Calculated properties

r2SCAN run on Ge2 Hf1 Ni2 Ti1 (space group R3m, no. 160) finished: unit cell volume (hexagonal axes) = 281.3 Å³, number of atoms in the cell = 18
PBE run on N2 P2 Sn3 (space group Pm, no. 6) finished: cell volume V (14 atoms) = 291.1 Å³
PET-OMat-S (machine-learned potential) run on Br3 Cs1 Mn1 (space group Pm3̄m, no. 221) finished: conventional cell volume = 161.4 Å³, number of atoms in the cell = 5
PET-OMat-S (machine-learned potential) run on MgI2 (space group P63/mmc) finished: unit cell volume (6 atoms) = 252.8 Å³
MACE-MPA-0 (machine-learned potential) run on VNi5 (space group Cmmm) finished: unit cell volume (12 atoms) = 133.7 Å³
HSE06 run on MnCuCo4Sn2 (space group P4/mmm) (remark: doubtful: the cell isn't fully relaxed) finished: unit-cell volume (Z = 2) = 236.1 Å³, volume per atom = 14.76 Å³
r2SCAN run on Rh1 Te1 Y1 (space group F4̄3m, no. 216) finished: unit cell volume (12 atoms) = 274.8 Å³, volume per atom = 22.90 Å³
HSE06+D3(BJ) run on C1 Te2 (space group P4₂/mnm, no. 136) finished: conventional cell volume = 198.3 Å³, number of atoms in the cell = 6
PBE run on Bi2CSe (space group Cm) finished: cell volume V = 186.2 Å³, number of atoms in the cell = 8
MACE-MPA-0 (machine-learned potential) run on B20 MnSi finished: volume of the conventional unit cell = 94.12 Å³, number of formula units Z = 4
r2SCAN+rVV10 run on As3 Ga1 In2 (space group I4̄m2, no. 119) finished: volume of the conventional unit cell = 314.0 Å³, number of atoms in the cell = 12
MACE-MPA-0 (machine-learned potential) run on C1 Mo1 N2 Nb2 (space group P6̄m2, no. 187) finished: unit cell volume = 65.19 Å³, number of atoms in the cell = 6
MACE-MPA-0 (machine-learned potential) run on Cd1 K2 S4 Sn1 (space group C2, no. 5) finished: unit cell volume (16 atoms) = 478.2 Å³, volume per atom = 29.89 Å³
PBE run on N1 P1 Sn2 (space group R3̄m, no. 166) finished: unit-cell volume (hexagonal axes, Z = 3) = 214.9 Å³, volume per atom = 17.91 Å³
HSEsol run on SrTa2Si4O14 (space group Pc) finished: volume of the conventional unit cell = 586.3 Å³, number of formula units Z = 2
PBEsol run on Ca1 Hf1 O6 Pb1 Sn1 (space group F4̄3m, no. 216) finished: conventional cell volume (Z = 4) = 537.8 Å³, volume per atom = 13.45 Å³
r2SCAN run on Sr1 Te1 (space group P6₃/mmc, no. 194) finished: volume of the conventional unit cell = 152.9 Å³, number of formula units Z = 2
PBEsol run on Ga2 In4 N1 P1 Sb4 (space group Pmm2, no. 25) finished: unit-cell volume = 322.9 Å³, number of atoms in the cell = 12, volume per atom = 26.91 Å³
r2SCAN run on O1 S1 Sb1 (space group I4/mmm, no. 139) finished: unit cell volume = 209.7 Å³, number of formula units Z = 4
r2SCAN run on Cu3 La2 Si1 (space group Fmmm, no. 69) finished: cell volume V = 1018 Å³, number of atoms in the cell = 48, volume per atom = 21.21 Å³
revPBE run on cubic vacancy-ordered double perovskite Rb₂TeI₆ finished: conventional cell volume (Z = 4) = 1919 Å³, volume per atom = 53.31 Å³
r2SCAN+rVV10 run on Ag1 I2 In1 (space group I4/mcm, no. 140) finished: unit-cell volume (Z = 4) = 519.8 Å³
PET-OMAD-S (machine-learned potential) run on MgZnO2 (space group R3m) finished: unit-cell volume (hexagonal axes) = 142.5 Å³, number of atoms in the cell = 12, volume per atom = 11.87 Å³
PBEsol run on Al5 As3 Ga3 Sb5 (space group R3m, no. 160) finished: unit cell volume (hexagonal axes, 48 atoms) = 1276 Å³